CsAgAu2Se2 in P-1 by SevenNet-l3i5 (machine-learned potential) => conventional cell volume (Z = 1) 211.1 Å³, volume per atom 35.18 Å³
Mg4Ta2O9 in P3c1 by MACE-MPA-0 (machine-learned potential) => unit-cell volume 336.0 Å³, number of atoms in the cell 30
NiTiS2 in P-4m2 by r²SCAN => cell volume V 78.96 Å³, number of atoms in the cell 4
Pd3Al2Sn3 in R-3m by HSE => volume of the unit cell (hexagonal axes, 24 atoms) 445.9 Å³
Al15Sn8SbO32 in P1 by r²SCANh => unit cell volume (56 atoms) 798.6 Å³, volume per atom 14.26 Å³
AgAuS in P2_1/m by r²SCAN => volume of the unit cell (Z = 2) 137.0 Å³
Ca4Mg4Si3Ge in I4mm by HSE => cell volume 562.8 Å³, number of formula units Z 2, volume per atom 23.45 Å³
Na2SO in P31m by MACE-MPA-0 (machine-learned potential) => unit cell volume (12 atoms) 215.3 Å³
ordered LaP0.5Sb0.5 in P4/mmm by r²SCAN => unit cell volume 127.1 Å³, number of atoms in the cell 4
C5H10ClN3 in P2_1/c by r²SCAN+rVV10 => unit cell volume 700.7 Å³, number of atoms in the cell 76
L21 TiCo2Al by SevenNet-0 (machine-learned potential) => unit cell volume (16 atoms) 198.2 Å³, volume per atom 12.39 Å³
B20 NiSi in P2_13 by AM05 => unit cell volume 88.66 Å³, number of formula units Z 4
Cd5Pb3S7Te in Cm by HSE => unit cell volume (Z = 2) 925.2 Å³
dhcp Al in P63/mmc by GGA-PBEsol => unit cell volume (4 atoms) 64.96 Å³, volume per atom 16.24 Å³
TaN in P63/mmc by r²SCAN+rVV10 => cell volume V 42.42 Å³, number of formula units Z 2
WAl2NbCo8 in P3m1 by PET-OMat-S (machine-learned potential) => unit cell volume (12 atoms) 144.5 Å³
KCaBiI6 in P312 by GGA-PBEsol => unit-cell volume (Z = 1) 405.4 Å³
kyawthuite (BiSbO4) by vdW-DF3-opt2 => cell volume V 316.6 Å³, number of atoms in the cell 24
Al6P5As in P3m1 by GGA-PBEsol => unit cell volume 249.9 Å³, number of formula units Z 1, volume per atom 20.82 Å³
Li3ScSb2 in P-3m1 by r²SCAN => cell volume V (Z = 1) 118.6 Å³, volume per atom 19.76 Å³
LuWO5 in C2/c by r²SCAN+U => cell volume V (28 atoms) 504.0 Å³, volume per atom 18.00 Å³
BaSn2S5 in Pccn by revPBE+D3 => unit cell volume 785.6 Å³, number of formula units Z 4
TiZr2SiO8 in C2/m by optB88-vdW => volume of the unit cell (24 atoms) 268.2 Å³, volume per atom 11.18 Å³
Sc2InN in P6_3/mmc by GGA-PBEsol => cell volume V (Z = 2) 133.8 Å³, volume per atom 16.72 Å³